At the r²SCAN+U level, monoclinic Ag<sub>2</sub>CuMnO<sub>4</sub> [P2/m] shows a bulk modulus of 139 GPa.
According to DFT (r2SCAN), tetragonal MgVGe [P4/nmm] has a phonon-limited resistivity at 300 K of 59.4 μΩ cm.
According to SevenNet-0+D3(BJ) (machine-learned potential), monoclinic Ba<sub>2</sub>CaMoO<sub>6</sub> [C2/m] has a lowest optical phonon at the zone centre (negative if imaginary) of 35.16 cm⁻¹.
At the r²SCAN+rVV10 level, triclinic CsS<sub>3</sub> [P-1] shows an energy above hull of 0.0 meV/atom, a cohesive energy of 3.19 eV/atom and a density of 3.15 g/cm³. As measured, it has a density of 3.076 g/cm³ (triclinic).
At the hybrid DFT (HSE06) level, interstitial H in amorphous HfAl2O5 (remark: this method missed its lab check; a learned potential made the glass) shows a standard deviation over sites of the vertical level above valence band (charge -1 to 0) of 0.32 eV.
According to DFT (r2SCAN), cubic NiPtCuGa [F-43m] (remark: elastically unstable) has an elastic constant (C11) of 135 GPa, an elastic constant (C12) of 226 GPa and an elastic constant (C44) of 90.3 GPa.
According to PET-MAD-S 1.6 (machine-learned potential), TlAuCdS2 [P2/c] (remark: without LO-TO splitting) has a top optical phonon of 328 cm-1.
At the hybrid DFT (HSE06) level, Zn on Sn's site in rutile SnO2 [P42/mnm] shows a transition level above valence band (+1/0) of 0.49 eV, a transition level below conduction band (+1/0) of 2.35 eV, a transition level above valence band (0/-1) of 0.98 eV, a transition level below conduction band (0/-1) of 1.86 eV, a transition level above valence band (-1/-2) of 1.23 eV and a transition level below conduction band (-1/-2) of 1.61 eV.